Calculated properties

La8PdGa2 [C2/m]; r²SCAN; spectral reflectance R(λ) at 450 nm: 62 %; spectral reflectance R(λ) at 550 nm: 65 %; spectral reflectance R(λ) at 633 nm: 64 %; spectral reflectance R(λ) at 650 nm: 64 %